Simulation summary

Task: estimate the r2SCAN+U+rVV10 result for copper oxide (Cu3O4) (No. 12).
Answer: E_form -0.57 eV atom⁻¹

Q: What does MS2 give for magnesium ruthenium hydride (Mg2RuH6) (No. 225) (3 GPa) (remark: doubtful)?
A: The harmonic mean of the directional hole effective masses is 7.282 m0.

Task: estimate the LDA result for TaPd2Au (R-3m).
Answer: theoretical bandgap 0.00 eV

Q: What does ensemble Monte Carlo (on r2SCAN's valleys corrected by HSE06, with an input set by hand) give for Cu2MgSiSe2S2 (C2) (bands: hse06, direction: fastest, kelvin: 300, field: 100, length: 50, height: 0.225) (remark: with an input chosen by hand)?
A: The peak electron drift velocity is 1.15 10⁷ cm/s, the E-field to attain 90% of max. electron velocity is 23 kV/cm, the electric field at peak electron drift velocity is 34 kV/cm, the electron velocity roll-off from the peak field E_p to 2E_p is 27 %, the electron drift velocity under an applied field of 100 kV/cm is 0.66 10⁷ cm/s and the average energy per electron in an electric field of 100 kV/cm is 0.240 eV.

Q: What does r2SCAN give for the Y-Zn-In compound Y4ZnIn (No. 123)?
A: The highest spin moment in any atom-centred sphere is 0.34 μB.

Q: What does r2SCAN give for Ti4SiB (No. 124)?
A: The Ti 3d partial density of states at the Fermi level per eV per Ti atom is 1.04, the Si 3p partial density of states at the Fermi level per eV per Si atom is 0.13 and the B 2p partial density of states at the Fermi level per eV per B atom is 0.22.

Task: estimate the r2SCAN result for a neutral O vacancy defect in lanthanum tantalum oxide (LaTaO4) (No. 36) (Wyckoff 4a, (x, y, z) = (0, 0.09, 0.58), O-rich chemical potentials).
Answer: defect formation energy (no ionic relaxation) 6.67 eV and change in net magnetic moment 0.0 μB

Task: estimate the r2SCAN result for CuBiOS (No. 129).
Answer: modulus of rigidity 37 GPa and Young modulus 99 GPa

Task: estimate the r2SCAN+U result for nickel palladium titanium oxide (Ni2PdTiO6) (No. 146) (T = 300 K).
Answer: median mean free path of heat carriers 74 nm, median group velocity of heat-carrying phonons 3.7 km s⁻¹ and median τ of heat-carrying phonons 16 ps

Task: estimate the r2SCAN result for strontium calcium plutonium oxide (SrCa2PuO6) (No. 146).
Answer: energy above hull (E_hull) 68 meV atom⁻¹, atomisation energy per atom 5.69 eV atom⁻¹, crystal density 5.51 g/cc and formation energy with SOC -3.116 eV atom⁻¹

Q: What does r2SCAN+rVV10 give for YAlSe3 (Pm)?
A: The energy above hull (E_hull) is 65 meV atom⁻¹, the atomisation energy per atom is 4.77 eV atom⁻¹ and the crystal density is 4.18 g/cc.

Task: estimate the HSE06+SOC result for electrons as charge carriers in Zn2MoO7Te (No. 4).
Answer: thermoelectric power at 600 K and a carrier density of 1e+18 cm⁻³ -739 uV/K, thermoelectric power at 600 K and a carrier density of 1e+19 cm⁻³ -541 uV/K, thermoelectric power at 600 K and a carrier density of 1e+20 cm⁻³ -345 uV/K and thermoelectric power at 600 K and a carrier density of 1e+21 cm⁻³ -166 uV/K

Task: estimate the HSE06 result for Fe3Cr2SbP6O24 (No. 1).
Answer: theoretical bandgap 1.75 eV

Task: estimate the r2SCAN result for the Nb-Mo compound Nb3Mo (No. 225).
Answer: interband imaginary permittivity ε″ at 3 eV 20 and interband imaginary permittivity ε″ at 5 eV 21

Task: estimate the GW (G0W0@r2SCAN) result for BaHfSi3O9 (P-6c2).
Answer: theoretical min. direct gap 7.87 eV, quasiparticle weight at the valence band maximum 0.80, quasiparticle residue at the bottom of the conduction band 0.87, theoretical SOC-corrected band gap 7.65 eV and theoretical smallest direct gap including spin–orbit coupling (SOC) 7.86 eV

Task: estimate the PBEsol result for ordered Ga0.75Al0.25Sb (No. 38) (+1.2% uniaxial deformation along [001]).
Answer: frequency of the lowest Γ-point optical mode (negative values denote imaginary frequencies) 40.42 cm-1

Q: What does r2SCAN+rVV10 give for C24H26Cd2N4O10 (P-1)?
A: The effective mass of electrons in the layer plane is 6.0 m0, the m_e* (DOS) is 9.4 m0, the electron effective density of states (Nc) at room temperature is 7.2e+20 cm^-3, the energy of the next conduction band above the lowest one is 0.06 eV, the in-plane hole mass is 38 m0 and the m_dh* is 16 m0.

Q: What does r2SCAN give for the Sr-Al-Sn compound Sr4AlSn3 (No. 25)?
A: The Al-site V_zz is 0.87 ×10²¹ V/m², the electric field gradient asymmetry η at the aluminum nucleus is 0.59, the absolute value of the nuclear quadrupole coupling constant of aluminum is 3.08 MHz and the highest zero-field quadrupole resonance frequency of the Al nuclei is 0.873 MHz.

Q: What does SevenNet-l3i5 (machine-learned potential) give for LuAg7O12 (Im-3)?
A: The E_form is -0.31 eV atom⁻¹.

Q: What does r2SCAN give for SnMgTeO6 (No. 149)?
A: The frequency of the lowest Γ-point optical mode (negative values denote imaginary frequencies) is 111.9 cm-1, the mean high-frequency relative permittivity is 3.523, the static refractive index n(0) averaged over directions is 1.877 and the optical birefringence (extraordinary minus ordinary) is -0.185.

Task: estimate the HSE06 result for a random alloy of Mg0.244Zn0.756Se (F-43m).
Answer: theoretical SOC-corrected band gap 2.59 eV and theoretical band-gap bowing 0.31 eV

Task: estimate the r2SCAN result for calcium copper aluminum germanide (CaCuAl4Ge2) (No. 166).
Answer: frequency of the lowest Γ-point optical mode (negative values denote imaginary frequencies) 87.72 cm-1

Q: What does r2SCAN give for the V-Pd-Bi compound VPd6Bi (No. 123)?
A: The average Bader volume of V is 10.3 Å^3, the average Bader volume of Pd is 16.4 Å^3 and the average Bader volume of Bi is 18.7 Å^3.

Q: What does r2SCAN+rVV10 give for potassium sodium gallium chloride (KNaGa2Cl8) (No. 148)?
A: The E_form is -1.74 eV atom⁻¹.